Calculations on the (011) surface of β-Al2TiO5 [Cmcm] with r²SCAN yield a surface energy of 1.0 J/m².

Calculations on gamma′-Ni<sub>3</sub>Al [Pm-3m] with BLYP yield a V/N of 12 Å3/atom.